When ZrBr in R-3m is calculated with HSE06+SOC, the intrinsic a-axis conductivity normalised by the relaxation time τ at 300 K is 0.91 ×10¹⁸ per Ω m s, the intrinsic a-axis conductivity normalised by the relaxation time τ at 600 K is 6.5 ×10¹⁸ per Ω m s, the intrinsic a-axis conductivity normalised by the relaxation time τ at 900 K is 14 ×10¹⁸ per Ω m s and the undoped conductivity σ along lattice vector c divided by scattering time τ at 300 K is 0.027 ×10¹⁸ per Ω m s.
When Y2SnGe in Amm2 (1 + 1 superlattice) is calculated with GGA-PBEsol, the transverse sound velocity vt of the polycrystalline aggregate is 2.742 km/s and the Debye temperature (elastic) is 312.7 K.